DFT results

crystal	symmetry	functional	result
rhombohedral SnPbS2	R-3m, no. 166	MACE-MPA-0 (machine-learned potential)	volume of the conventional unit cell (hexagonal axes, Z = 3) 314.1 Å³; volume per atom 26.18 Å³
Nb	-	rSCAN	volume of the conventional unit cell (2 atoms) 35.85 Å³; volume per atom 17.92 Å³
tetragonal HfZr4Ge3	I4/mcm, no. 140	DFT (PBEsol)	volume of the conventional unit cell 605.4 Å³; number of formula units Z 4
trigonal Ga5AlP5As	P3m1, no. 156	MS0	volume of the conventional unit cell (Z = 1) 249.5 Å³; volume per atom 20.79 Å³
orthorhombic VCoGe	Pnma, no. 62	DFT (PBEsol)	volume of the conventional unit cell 149.3 Å³; number of atoms in the cell 12
CaLu2S3	P-3m1	DFT (PBEsol)	volume of the conventional unit cell (Z = 1) 118.6 Å³
orthorhombic CS2	Pnma, no. 62	vdW-DF3-opt2	volume of the conventional unit cell (Z = 4) 296.7 Å³; volume per atom 24.72 Å³
SrPdCl6	R-3	SevenNet-l3i5 (machine-learned potential)	volume of the conventional unit cell (hexagonal axes, 24 atoms) 634.8 Å³
Fe2AlB2 MAB phase	-	hybrid DFT (HSE06)	volume of the conventional unit cell (10 atoms) 90.50 Å³; volume per atom 9.050 Å³
orthorhombic Sr5Zr3F22	P21212, no. 18	DFT (r2SCAN)	volume of the conventional unit cell (60 atoms) 810.0 Å³; volume per atom 13.50 Å³
orthorhombic In4GaSb5	Imm2, no. 44	DFT (r2SCAN)	volume of the conventional unit cell 677.6 Å³; number of formula units Z 2
CaSe2O5	Pbca	hybrid DFT (HSE06)	volume of the conventional unit cell (Z = 8) 997.1 Å³